Computed values

Q: What does PBEsol+DMFT give for TaCo4Cu (F-43m) ((001) plane strained biaxially by +4.5%, remaining dimensions unchanged)?
A: The Sommerfeld coefficient γ is 47.190 mJ/(mol K²).

Task: estimate the PBEsol+DMFT result for CsCl-type MnV.
Answer: Sommerfeld coefficient γ 1.746 mJ/(mol K²)

Task: estimate the PBEsol+DMFT result for IrRhZnAl (F-43m).
Answer: Sommerfeld coefficient γ 2.480 mJ/(mol K²)

Task: estimate the PBEsol+DMFT result for CoNi2 (C2/m) (-2% uniaxial strain along [010]).
Answer: Sommerfeld coefficient γ 58.11 mJ/(mol K²)

Q: What does PBEsol+DMFT give for Ni5Al (Cmmm) (-3% axial strain in the [001] direction)?
A: The Sommerfeld coefficient γ is 46.014 mJ/(mol K²).

Task: estimate the PBEsol+DMFT result for TiRh2Li (P4/mmm) (with the lattice vectors of TiRh2Zn).
Answer: Sommerfeld coefficient γ 4.672 mJ/(mol K²)

Q: What does PBEsol+DMFT give for Ti2Hf3WC3 (P3m1)?
A: The Sommerfeld coefficient γ is 13.752 mJ/(mol K²).

Task: estimate the PBEsol+DMFT result for TaTiW2 (Fm-3m).
Answer: Sommerfeld coefficient γ 11.424 mJ/(mol K²)

Q: What does PBEsol+DMFT give for Ni2In3 (P-3m1) (+1.5% uniaxial strain along [11-20])?
A: The Sommerfeld coefficient γ is 5.260 mJ/(mol K²).

Task: estimate the PBEsol+DMFT result for ZrTi2O (Cmmm).
Answer: Sommerfeld coefficient γ 7.764 mJ/(mol K²)

Q: What does PBEsol+DMFT give for the (001) surface of Ni3P (Cmcm) (6.6 Å film)?
A: The Sommerfeld coefficient γ is 7.248 mJ/(mol K²).

Q: What does PBEsol+DMFT give for the TiIn3 (100) surface (I4/mmm) (thickness t = 4.2 Å)?
A: The Sommerfeld coefficient γ is 14.656 mJ/(mol K²).

Task: estimate the PBEsol+DMFT result for CoZn3 (I4/mmm).
Answer: Sommerfeld coefficient γ 8.064 mJ/(mol K²)

Task: estimate the PBEsol+DMFT result for Ti4VIr3 (I4/mmm).
Answer: Sommerfeld coefficient γ 11.488 mJ/(mol K²)

Q: What does PBEsol+DMFT give for VAu (P21/m)?
A: The Sommerfeld coefficient γ is 5.228 mJ/(mol K²).

Q: What does PBEsol+DMFT give for Ni2Se3 (R-3m) (with the lattice vectors of Pd2Se3)?
A: The Sommerfeld coefficient γ is 8.920 mJ/(mol K²).

Task: estimate the PBEsol+DMFT result for IrNi7 (Fm-3m) (remark: doubtful: differences from other cells or methods may come from unequal k-meshes, smearings or other settings).
Answer: Sommerfeld coefficient γ 91.84 mJ/(mol K²)

Task: estimate the PBEsol+DMFT result for Co4PdNi (P3m1).
Answer: Sommerfeld coefficient γ 92.82 mJ/(mol K²)

Q: What does PBEsol+DMFT give for YScPtPd (F-43m)?
A: The Sommerfeld coefficient γ is 5.760 mJ/(mol K²).

Task: estimate the PBEsol+DMFT result for Ti3FeTe6 (R-3).
Answer: Sommerfeld coefficient γ 38.50 mJ/(mol K²)

Q: What does PBEsol+DMFT give for InFeGa (Cmcm)?
A: The Sommerfeld coefficient γ is 10.473 mJ/(mol K²).

Q: What does PBEsol+DMFT give for the pyrite-type rhodium(IV) oxide (110) surface (RhO2) (thickness t = 3.4 Å)?
A: The Sommerfeld coefficient γ is 4.086 mJ/(mol K²).

Q: What does PBEsol+DMFT give for SrNi2Si (R-3m)?
A: The Sommerfeld coefficient γ is 6.600 mJ/(mol K²).

Task: estimate the PBEsol+DMFT result for ZrTaFe2 (P4/mmm).
Answer: Sommerfeld coefficient γ 26.156 mJ/(mol K²)

Task: estimate the PBEsol+DMFT result for the Sc2FeC2 (010) surface (C2/m) (thickness t = 9.2 Å).
Answer: Sommerfeld coefficient γ 28.325 mJ/(mol K²)

Task: estimate the PBEsol+DMFT result for Nb2Ni (Fmmm).
Answer: Sommerfeld coefficient γ 6.351 mJ/(mol K²)

Task: estimate the PBEsol+DMFT result for TaCo5 (Cmmm).
Answer: Sommerfeld coefficient γ 56.322 mJ/(mol K²)

Q: What does PBEsol+DMFT give for Rh2In2Sn (P-3m1)?
A: The Sommerfeld coefficient γ is 5.245 mJ/(mol K²).

Q: What does PBEsol+DMFT give for Mn6CN2 (P-31m) (at p = 5 GPa)?
A: The Sommerfeld coefficient γ is 118.17 mJ/(mol K²).

Q: What does PBEsol+DMFT give for Nb3Se2 (Fmmm)?
A: The Sommerfeld coefficient γ is 4.535 mJ/(mol K²).

Task: estimate the PBEsol+DMFT result for PtNi3Se6 (R3).
Answer: Sommerfeld coefficient γ 11.85 mJ/(mol K²)

Q: What does PBEsol+DMFT give for a (010) surface slab of Ti4Fe2As3 (~11 Å thick ({10-10} of the parent hexagonal lattice), outermost Ti replaced by Zr)?
A: The Sommerfeld coefficient γ is 51.057 mJ/(mol K²).